We ran MS0 on vanadium replacing Ta in cubic double perovskite Sr<sub>2</sub>AlTaO<sub>6</sub> (1 in 4) (remark: doubtful) and found that its theoretical widest DOS gap near the Fermi level E<sub>F</sub> is 2.151 eV.
When CsBaPaO<sub>4</sub> [I4mm] is calculated with r2SCAN, the electron density-of-states effective mass is 18 m_e, the effective DOS N<sub>c</sub> (T = 300 K) is 1.9e+21 per cm³, the energy separation to the next conduction band is 0.14 eV, the m<sub>h</sub> is 2.8 m_e, the hole density-of-states effective mass is 4.8 m_e and the valence-band effective DOS at 300 K is 2.6e+20 per cm³.
When a PdS<sub>2</sub>(001)/AlInN<sub>2</sub>(100) [wurtzite (11-20)] stack is calculated with r2SCAN+rVV10 with HSE06 band edges, the valence band lineup (PdS<sub>2</sub> measured from AlInN<sub>2</sub>) is 0.92 eV and the conduction band lineup (PdS<sub>2</sub> measured from AlInN<sub>2</sub>) is -0.69 eV.
When Ag8SnSe6 [Pmn21] is calculated with r2SCAN, the average partial charge on silver by Bader partitioning is 0.30 e, the average partial charge on tin by Bader partitioning is 1.29 e and the average partial charge on selenium by Bader partitioning is -0.62 e.
We ran r2SCAN+rVV10 on Cs<sub>8</sub>Cu<sub>16</sub>V<sub>7</sub>MoSe<sub>32</sub> [P1] (remark: the magnetic order is undecided) and found that its highest magnetic moment on any atom is 0.56 μB, its saturation magnetization is 0.01 T and its min(E<sub>non</sub>-FM) − E<sub>FM</sub> is 0.0 meV per magnetic atom.
When FrTlO [C2/m] is calculated with r2SCAN+rVV10, the zz component of the Fr electric-field-gradient tensor in its principal axis system is 10.7 ×10²¹ V/m², the EFG asymmetry parameter η at the Fr site is 0.81, the zz component of the Tl electric-field-gradient tensor in its principal axis system is -32.8 ×10²¹ V/m², the EFG asymmetry parameter η at the Tl site is 0.34, the zz component of the O electric-field-gradient tensor in its principal axis system is -2.39 ×10²¹ V/m² and the EFG asymmetry parameter η at the O site is 0.43.
When Ti<sub>3</sub>NbC [Pm-3m] is calculated with r2SCAN, the atomic volume is 15.0 A^3/atom.
When Ba<sub>2</sub>S<sub>3</sub> [I4<sub>1</sub>md] is calculated with r2SCAN+rVV10, the energy above hull (E<sub>hull</sub>) is 39 meV atom⁻¹, the cohesive energy of the solid is 4.69 eV per atom and the D<sub>calc</sub> is 4.33 g/cc. In experiments on it, the density is 4.13 g/cm³ (single crystal, X-ray density, X-ray diffraction).
We ran r2SCAN+U on CsNiF3 [R-3m] and found that its occupation n_5p per Cs atom is 6.0, its centroid of the occupied Cs 5p PDOS (E<sub>VBM</sub> = 0) is -5.16 eV, its occupation n_3d per Ni atom is 8.2, its centroid of the occupied Ni 3d PDOS (E<sub>VBM</sub> = 0) is -1.70 eV, its occupation n_2p per F atom is 5.8 and its centroid of the occupied F 2p PDOS (E<sub>VBM</sub> = 0) is -2.38 eV.
We ran r2SCAN+D4 on ordered Cs<sub>0.5</sub>Li<sub>0.5</sub>I [P4/nmm] and found that its low-frequency dielectric constant is 7.5.
When LaPd2 [P6/mmm] is calculated with r2SCAN, the formation energy from the elements is -0.77 eV per atom.
When a rhombohedral LaAlO<sub>3</sub>(10-14)/trigonal SiO<sub>2</sub>(10-10) stack is calculated with r2SCAN+rVV10 with HSE06 band edges, the valence band lineup (LaAlO<sub>3</sub> measured from SiO<sub>2</sub>) is 1.77 eV and the conduction band lineup (LaAlO<sub>3</sub> measured from SiO<sub>2</sub>) is -0.848 eV. Experimentally, the interface of SiO2 with LaAlO3 has a valence band offset of 2.5 eV (LaAlO3's edge is the higher).
We ran r2SCAN on Be<sub>3</sub>BAs<sub>4</sub> [I-42m] and found that its atomic volume is 16.2 A^3/atom.
We ran r2SCAN on TaPt6Ag [P4/mmm] and found that its shear modulus of elasticity is 83.2 GPa, its elastic modulus is 224 GPa, its Poisson's coefficient ν is 0.35, its D<sub>calc</sub> is 19.4 g/cc, its inverse volume compressibility is 244 GPa and its elastic anisotropy (universal index) is 0.30.
When Ca<sub>5</sub>AgGa<sub>4</sub> [P4/mmm] is calculated with r2SCAN, the volume-normalized absorption cross section of a small nanosphere in water (400–700 nm) is 30 μm²/μm³ and the volume-normalized absorption cross section of a small nanosphere in water (700–1350 nm) is 4.9 μm²/μm³.
We ran r2SCAN+U+rVV10 on CsCo<sub>2</sub>Cl<sub>6</sub> [C2/m] and found that its energy above hull (E<sub>hull</sub>) is 87 meV atom⁻¹ and its D<sub>calc</sub> is 3.30 g/cc.
When CeYbSi<sub>2</sub>O<sub>7</sub> [C2] is calculated with r2SCAN+U, the net magnetic moment μ is 0.00 μB per atom.
When Fe2Al3 [I4/mmm] is calculated with r2SCAN, the atomic volume is 12.4 A^3/atom.
When AgTe<sub>2</sub>Se [I4/mmm] is calculated with r2SCAN+rVV10, the N(E<sub>F</sub>) is 0.49 per eV per atom.
We ran HSE06 + spin-orbit coupling on electrons in C<sub>6</sub>H<sub>4</sub>Cu<sub>2</sub>N<sub>4</sub>S<sub>2</sub> [P2<sub>1</sub>/c] and found that its (PF/τ)_max (300 K) is 10 ×10¹⁰ W/(m K² s), its (PF/τ)_max (600 K) is 11 ×10¹⁰ W/(m K² s) and its (PF/τ)_max (900 K) is 9.5 ×10¹⁰ W/(m K² s).
When TlH<sub>2</sub>PO<sub>3</sub>Se [Cm] is calculated with r2SCAN shifted to the HSE06 gap, the direct absorption edge (α = 1 μm⁻¹) is 3.92 eV, the theoretical offset of the absorption onset above the band gap is 0.01 eV, the direct absorption edge (α = 10 μm⁻¹) is 4.31 eV, the absorption coefficient at 589 nm from direct transitions is 0.00 per μm and the maximum theoretical PV efficiency for a 0.5-micrometer-thick absorber (direct absorption only) is 0.1 %.
We ran HSE06 on the (001) face of Y₆OsI₁₀ [No. 2] (I termination above I and I, from the bulk band edges) and found that its surface electron affinity (EA) is 3.74 eV.
We ran r2SCAN+U on Cr(SO<sub>4</sub>)F [P-1] and found that its elastic constant C<sub>11</sub> is 149 GPa, its elastic constant C<sub>12</sub> is 25.5 GPa, its elastic constant C<sub>13</sub> is 44.6 GPa, its elastic constant C<sub>22</sub> is 115 GPa, its elastic constant C<sub>23</sub> is 30.4 GPa and its elastic constant C<sub>33</sub> is 146 GPa.
We ran HSE06 with spin-orbit coupling where it matters, over all directions on InGa2N3 [Cm] and found that its electron effective mass m* is 0.17 m_e.